Computed values

1. NiCo$_3$O$_8$ (R$\bar{3}$m): r2SCAN-L (remark: other calculations of this phase find no net moment) net magnetic moment 2.98 μB/formula unit